At the DFT-r2SCAN level, PdIr$_{2}$La$_{4}$ in C2/m shows an imaginary dielectric function ε$_{2}$ (interband only) at 3 eV of 13 and an imaginary dielectric function ε$_{2}$ (interband only) at 5 eV of 7.7.
According to DFT-r2SCAN, Bi$_{2}$Pd$_{9}$Zr in P4/mmm has an average Bader volume per Zr atom of 12.4 Å³, an average Bader volume per Pd atom of 16.8 Å³ and an average Bader volume per Bi atom of 19.1 Å³.
According to DFT-r2SCAN, Al$_{5}$Fe$_{6}$ in C2/m has a net magnetization of 1.15 T and a spin polarization of the density of states at the Fermi level of -31 %.
According to DFT-PBEsol, niobium subnitride in P4$_{2}$/mnm has an average volume per atom of 13.4 Å^3/atom.
At the r2SCAN+rVV10 level, a (010)-oriented surface of ordered W$_{0.5}$Mo$_{0.5}$S$_{2}$ in Amm2 (terminated by 2 S over WMo, from the bulk band edges) shows a surface ionisation energy of 5.42 eV.
At the DFT-r2SCAN level, AlIn$_{3}$N$_{2}$SbP in Cm shows a formation energy per atom of -0.10 eV atom⁻¹.
According to r2SCAN+U, UCs$_{3}$Cl$_{6}$ in P2$_{1}$/c has an average Bader volume per Cs atom of 40.3 Å³, an average Bader volume per U atom of 21.8 Å³ and an average Bader volume per Cl atom of 38.3 Å³.
According to DFT-r2SCAN, RuCuAl2 in Cmme has a nearest-neighbour Al–Al distance of 2.54 Å, a nearest-neighbour Cu–Cu distance of 2.54 Å and a nearest-neighbour Ru–Al distance of 2.54 Å.